{"compound": "lanthanum yttrium oxide (LaYO3)", "space_group": "No. 11", "method": "PBE", "volume of the conventional unit cell [Å³]": 151.6, "number of formula units Z": 2}
{"compound": "SrAlBi2", "space_group": "P4/mmm", "method": "r2SCAN+SOC", "volume of the conventional unit cell [Å³]": 119.7, "number of formula units Z": 1}
{"compound": "LaAuS (lanthanum gold sulfide)", "space_group": "No. 62", "method": "r2SCAN+rVV10", "volume of the conventional unit cell [Å³]": 305.3, "number of formula units Z": 4}
{"compound": "LaFCl2", "space_group": "No. 160", "method": "vdW-DF2", "volume of the conventional unit cell (hexagonal axes, 12 atoms) [Å³]": 303.7}
{"compound": "LiAuS (lithium gold sulfide)", "space_group": "No. 63", "method": "PET-OMAD-S (machine-learned potential)", "volume of the conventional unit cell (12 atoms) [Å³]": 262.7}
{"compound": "Eu-Ir-In compound EuIrIn4", "space_group": "No. 51", "method": "r2SCAN", "volume of the conventional unit cell (12 atoms) [Å³]": 282.6}
{"compound": "Au2In2PdSb (gold indium palladium antimonide)", "space_group": "No. 160", "method": "r2SCAN", "volume of the conventional unit cell (hexagonal axes) [Å³]": 407.4, "number of formula units Z": 3}
{"compound": "CH7N7O4", "space_group": "No. 7", "method": "HSE06+D3", "volume of the conventional unit cell (Z = 2) [Å³]": 347.5}
{"compound": "AuGa8Sb", "space_group": "C222", "method": "r2SCAN", "volume of the conventional unit cell [Å³]": 393.8, "number of formula units Z": 2}
{"compound": "NbVSb4 (niobium vanadium antimonide)", "space_group": "No. 8", "method": "PBEsol", "volume of the conventional unit cell [Å³]": 254.8, "number of atoms in the cell": 12}
{"compound": "Y-Pb compound YPb2", "space_group": "No. 63", "method": "r2SCAN", "volume of the conventional unit cell [Å³]": 342.0, "number of atoms in the cell": 12}
{"compound": "CaLaPd2As2 (calcium lanthanum palladium arsenide)", "space_group": "No. 164", "method": "HSE06", "volume of the conventional unit cell (6 atoms) [Å³]": 131.0}